[r2SCAN meta-GGA] cubic perovskite CsCaH3: cell volume V (Z = 1) = 97.55 Å³
[SOGGA11] CaScZn4 (Pmmm): unit cell volume (Z = 1) = 125.4 Å³
[DFT (PBEsol)] ZnMgPtSb (#216): unit cell volume (Z = 4) = 285.8 Å³, volume per atom = 17.86 Å³
[DFT (PBEsol)] Nb2O5 (Pmmn): cell volume V = 194.7 Å³, number of atoms in the cell = 14
[r2SCAN+rVV10] SrBi2Te2S2 (#166): cell volume (hexagonal axes) = 647.4 Å³, number of atoms in the cell = 21
[r2SCAN+SOC] HfZr4Zn (#123): unit cell volume = 129.8 Å³, number of atoms in the cell = 6, volume per atom = 21.63 Å³
[DFT-LDA] rocksalt PbS: unit cell volume = 199.2 Å³, number of formula units Z = 4
[r2SCAN meta-GGA] NbS (P-6m2): unit cell volume = 31.19 Å³, number of atoms in the cell = 2
[DFT-LDA] BaCu2Te2 (I4/mmm): cell volume (Z = 2) = 238.8 Å³
[DFT (PBEsol)] B2 CuPd (#221): volume of the unit cell = 25.98 Å³, number of formula units Z = 1
[r2SCAN meta-GGA] Hf4ZrN6 (#63): cell volume (Z = 4) = 524.0 Å³, volume per atom = 11.91 Å³
[DFT (PBEsol)] Nb5Fe4Au (#123): conventional cell volume (10 atoms) = 145.5 Å³